Calculated properties

Q: What does r²SCAN give for hexagonal YScGe3 (P6_3/mmc, no. 194) (remark: the magnetic order is undecided)?
A: The total magnetic moment is 0.4 μB per formula unit.

Q: What does r²SCAN give for cubic Tm2Ti2O7 (Fd-3m, no. 227) (remark: 4f moments left out)?
A: The net moment m per formula unit is 0.00 Bohr magnetons.

Q: What does r2SCAN+rVV10 give for rhombohedral La3Th2C3 (R-3m, no. 166) (remark: the magnetic order is undecided)?
A: The total magnetic moment is 0.00 μB/formula unit.

Task: estimate the r2SCAN+rVV10 result for orthorhombic Sc3InSe6 (C222, no. 21).
Answer: magnetic moment 0.00 μB/formula unit

Q: What does r²SCAN give for Ta4MnCo (I422)?
A: The magnetic moment per formula unit is 1.9 μB.

Task: estimate the r²SCAN result for orthorhombic IrSiTe (Pbca, no. 61).
Answer: total magnetic moment 0.00 μB per formula unit

Q: What does r²SCAN give for tetragonal NiPd6Tl (P4/mmm, no. 123)?
A: The total magnetic moment is 0.00 μB per formula unit.

Task: estimate the r2SCAN+D4 result for ZnC2O4 (P21/c).
Answer: total spin moment per formula unit 0.00 μB

Q: What does HSE give for CsSr2I5 (P21/c)?
A: The net magnetic moment is 0.00 μB per formula unit.

Task: estimate the HSE result for monoclinic Co5MnAu6O12 (C2/m, no. 12) (remark: the magnetic order is undecided).
Answer: net moment per formula unit 4.00 μB

Task: estimate the r2SCAN+D4 result for monoclinic TeO2 (P2_1/c, no. 14).
Answer: net moment per formula unit 0.00 μB

Task: estimate the r2SCAN+rVV10 result for monoclinic AgC2Sb (P2_1/m, no. 11).
Answer: magnetic moment 0.00 μB per formula unit

Task: estimate the r²SCAN result for cubic AuCr4Se8 (F-43m, no. 216).
Answer: total magnetic moment 10.37 μB/formula unit

Task: estimate the r2SCAN+rVV10 result for cubic KMoO3 (Pm-3m, no. 221) (remark: the magnetic order is undecided).
Answer: total spin moment 0.13 μB/formula unit

Q: What does r²SCAN give for orthorhombic CaNiPt2Al2 (Cmmm, no. 65)?
A: The total magnetic moment is 0.00 μB/formula unit.

Q: What does r²SCAN give for Cr12Fe2Ru (I4/m) (remark: another spin order may be lower)?
A: The total spin moment is 5.08 μB/formula unit.

Task: estimate the GGA-PBEsol result for tetragonal RhCo6Ni (P4/mmm, no. 123) (remark: another spin order may be lower).
Answer: total magnetic moment 10.98 μB/formula unit

Q: What does r²SCAN give for Al3Ti4Ta2NbO20 (Pnc2)?
A: The magnetic moment is 0.00 μB per formula unit.

Q: What does r²SCAN give for monoclinic Nb3Mo2C (P2_1/m, no. 11)?
A: The total magnetic moment is 0.00 μB per formula unit.

Task: estimate the r²SCAN result for orthorhombic Ti2NiB2 (Cmmm, no. 65).
Answer: net magnetic moment 0.00 μB per formula unit

Q: What does r²SCAN give for monoclinic La2CoGa2 (C2/m, no. 12)?
A: The net moment per formula unit is 0.00 μB.

Q: What does GGA-PBEsol give for tetragonal TiMoPt4Ag2 (P-4m2, no. 115) (remark: another spin order may be lower)?
A: The net magnetic moment is 3.35 μB per formula unit.

Task: estimate the r²SCAN result for rhombohedral RbLuS2 (R-3m, no. 166).
Answer: total spin moment 0.00 μB per formula unit

Q: What does r2SCAN+U give for AgUF6 (P42/mcm)?
A: The net magnetic moment is 0.00 μB/formula unit.

Q: What does r²SCAN give for rhombohedral Zr2Fe3Al (R-3m, no. 166)?
A: The magnetic moment is 0.00 μB per formula unit.

Task: estimate the WC result for monoclinic Fe3CoB4 (Pm, no. 6) (remark: other calculations of this phase find no net moment).
Answer: net moment 3.42 μB/formula unit

Q: What does r2SCAN+rVV10 give for KNaPb2Se3 (Cc)?
A: The net moment is 0.00 μB/formula unit.

Task: estimate the r2SCAN+rVV10 result for monoclinic NiCrO4 (P2/c, no. 13).
Answer: net moment m per formula unit 0.00 Bohr magnetons

Task: estimate the r2SCAN-L result for hexagonal MnAl2Pb (P6_3/mmc, no. 194) (remark: doubtful; another spin order may be lower).
Answer: magnetic moment 1.37 μB per formula unit

Task: estimate the r²SCAN result for RbAsOF2 (P212121).
Answer: magnetic moment 0.00 μB per formula unit

Q: What does GGA-PBEsol give for hexagonal CrNiAs (P-62m, no. 189)?
A: The magnetic moment per formula unit is 2.81 μB.

Q: What does r²SCAN give for monoclinic LaBeSbO5 (C2/c, no. 15)?
A: The magnetic moment is 0.00 μB/formula unit.